{"formula": "Ag4AuF", "sg": "P4/mmm", "xc": "r²SCAN", "electronic density of states N(EF) with SO coupling [per eV per atom]": 0.20}
{"formula": "YZrW4", "sg": "F-43m, #216", "xc": "r²SCAN", "electronic density of states N(EF) with SO coupling [per eV per atom]": 0.69, "cohesion energy calculated with SO coupling [eV atom⁻¹]": 6.61}
{"formula": "BaNiIrSi2", "sg": "I-4m2, #119", "xc": "r²SCAN", "electronic density of states N(EF) with SO coupling [per eV per atom]": 0.49}
{"formula": "Ti14TaNb", "sg": "Amm2, #38", "xc": "r²SCAN", "electronic density of states N(EF) with SO coupling [per eV per atom]": 0.95, "cohesion energy calculated with SO coupling [eV atom⁻¹]": 4.87}
{"formula": "Sr2HfRuO6", "sg": "I4/m, #87", "xc": "r²SCAN", "electronic density of states N(EF) with SO coupling [per eV per atom]": 0.27}
{"formula": "LaSc2Pt2", "sg": "I4/mmm, #139", "xc": "r²SCAN", "electronic density of states N(EF) with SO coupling [per eV per atom]": 1.49, "cohesion energy calculated with SO coupling [eV atom⁻¹]": 5.53}
{"formula": "BaPt5Si2", "sg": "Immm, #71", "xc": "r²SCAN", "electronic density of states N(EF) with SO coupling [per eV per atom]": 0.36}
{"formula": "Sr2InBiAs", "sg": "P21/m, #11", "xc": "r2SCAN+rVV10", "electronic density of states N(EF) with SO coupling [per eV per atom]": 0.18}
{"formula": "Ir2CuZn", "sg": "C2/m, #12", "xc": "r²SCAN", "electronic density of states N(EF) with SO coupling [per eV per atom]": 0.61, "cohesion energy calculated with SO coupling [eV atom⁻¹]": 4.62}
{"formula": "PdTe4", "sg": "Pmna, #53", "xc": "r2SCAN+rVV10", "electronic density of states N(EF) with SO coupling [per eV per atom]": 0.38}
{"formula": "CrIrO4", "sg": "P2/c, #13", "xc": "r2SCAN+U", "electronic density of states N(EF) with SO coupling [per eV per atom]": 0.40}
{"formula": "La4AlTe3", "sg": "P2/c, #13", "xc": "r2SCAN+rVV10", "electronic density of states N(EF) with SO coupling [per eV per atom]": 0.40}
{"formula": "CrPd6Au5", "sg": "Immm, #71", "xc": "r²SCAN", "electronic density of states N(EF) with SO coupling [per eV per atom]": 0.70}
{"formula": "CoPd2Te6", "sg": "P-31m, #162", "xc": "r2SCAN+rVV10", "electronic density of states N(EF) with SO coupling [per eV per atom]": 0.34}
{"formula": "TaPd2Au", "sg": "Pmmm, #47", "xc": "r²SCAN", "electronic density of states N(EF) with SO coupling [per eV per atom]": 0.54}
{"formula": "Sn4SbSe7", "sg": "Cm", "xc": "r2SCAN+rVV10", "electronic density of states N(EF) with SO coupling [per eV per atom]": 0.29}
{"formula": "Ta4Nb5Pd2", "sg": "P-1, #2", "xc": "r²SCAN", "electronic density of states N(EF) with SO coupling [per eV per atom]": 0.84}
{"formula": "Ni2PtSi2", "sg": "P4/mbm, #127", "xc": "r²SCAN", "electronic density of states N(EF) with SO coupling [per eV per atom]": 0.13, "cohesion energy calculated with SO coupling [eV atom⁻¹]": 5.20}
{"formula": "NbCoRuPt", "sg": "Pmmm, #47", "xc": "r²SCAN", "electronic density of states N(EF) with SO coupling [per eV per atom]": 0.50, "cohesion energy calculated with SO coupling [eV atom⁻¹]": 5.94}
{"formula": "Sr4AlSb4", "sg": "P42/nmc, #137", "xc": "r2SCAN+rVV10", "electronic density of states N(EF) with SO coupling [per eV per atom]": 0.47}
{"formula": "NbCoAuZn", "sg": "P4mm, #99", "xc": "r²SCAN", "electronic density of states N(EF) with SO coupling [per eV per atom]": 0.40}
{"formula": "Hf3Zr3CrBi2", "sg": "P-62m, #189", "xc": "r²SCAN", "electronic density of states N(EF) with SO coupling [per eV per atom]": 0.68}
{"formula": "Pd3Au2In4", "sg": "C2/m, #12", "xc": "r²SCAN", "electronic density of states N(EF) with SO coupling [per eV per atom]": 0.28}
{"formula": "La3CoGa3Sn2", "sg": "P-62m, #189", "xc": "r²SCAN", "electronic density of states N(EF) with SO coupling [per eV per atom]": 0.41}